DFT results

Calculations on YP (Fm-3m) with r²SCAN yield a unit cell volume (Z = 4) of 183.5 Å³. With GGA-PBEsol, we obtain for BaHfSe3 (I4/mcm) a unit cell volume (Z = 4) of 539.2 Å³. Calculations on TlNb12Te16 (P-3) with r2SCAN+rVV10 yield a unit cell volume (29 atoms) of 731.4 Å³. With PET-OMat-S (machine-learned potential), we obtain for GaInN2 (Cmmm) a unit cell volume (32 atoms) of 367.2 Å³ and a volume per atom of 11.48 Å³. Calculations on SbBiNAs (R3m) with DFT-LDA yield a unit cell volume (hexagonal axes, Z = 3) of 252.6 Å³. With r2SCAN+rVV10, we obtain for FeSc2TaS6 (I4_1/amd) a unit cell volume (Z = 8) of 1645 Å³. Calculations on Ba2NBr (R-3m) with CHGNet 0.3.0 (machine-learned potential) yield a unit cell volume (hexagonal axes, Z = 3) of 364.1 Å³. Calculations on NaAlAsH (P6_3mc) with r²SCAN yield a unit cell volume of 148.7 Å³ and a number of atoms in the cell of 8.